Computed values

[PBEsol] AlB2-type NbB2 (P6/mmm), +1% uniaxial strain along [0001] (remark: without LO-TO splitting): top zone-centre optical mode = 822 cm-1
[r2SCAN+rVV10] BaAgP (P63/mmc): mass density = 5.95 g/cc, energy relative to competing phases = -62 meV/atom, cohesion energy = 3.87 eV atom⁻¹
[r2SCAN, of the electrons alone, at long wavelengths] SnSO4 (Pnma, No. 62): birefringence Δn = 0.069, refractive index = 1.843
[a fit to the RPA's screening (on r2SCAN's bands)] Na2SbAsSe4 (P1, No. 1): screening parameter μ = 1.13 Å⁻¹
[DD-r2SCANH with spin-orbit coupling] SnO (Pmn2_1, No. 31): offset of the lowest direct gap above the band gap computed with DD-r²SCANH = 0.69 eV
[PBEsol] Si2GeSn (Fmm2, No. 42), -0.5% uniaxial strain along [010]: G_H = 32.26 GPa, E_Hill = 83.05 GPa, energy difference ΔE with respect to the unstrained lattice = 0.119 meV/atom, σ_uniaxial (tensile > 0) = -0.285 GPa, Voigt-Reuss-Hill Poisson ratio ν_VRH = 0.287, speed of sound (longitudinal, polycrystalline) = 5.145 km/s
[r2SCAN] RbNaSiO3 (Pna2_1, No. 33): d_h = 2.9 pC/N, minimum principal converse piezoelectric coefficient d with the field along the polar axis = -2.0 pC/N, maximum shear-mode piezoelectric charge coefficient = 6.2 pC/N, maximum thickness-shear electromechanical coupling coefficient k² = 2.1 %
[PBE] ScO2H (R-3m): theoretical E_g^dir = 4.37 eV
[r2SCAN] Mn2Co4GaP (P4/mmm, No. 123): volume per atom = 11 Å³ per atom
[r2SCAN] Th2In (I4/mcm, No. 140) (remark: without LO-TO splitting): top zone-centre optical mode = 158 cm-1
[PBEsol] AuIn2 (Fm-3m, No. 225): density of states N(E) averaged over approximately E_F ± 0.2 eV = 0.342 states/eV per atom, average v_F = 11.59 10⁵ m/s, direction-averaged Drude plasma frequency = 7.357 eV, mean ρ_0 × λ over crystal directions = 11.28 10⁻¹⁶ Ω m²
[r2SCAN, from the Fermi surface] Sc5Sn3 (P6_3/mcm, No. 193): mean plasma energy ħω_p = 1.65 eV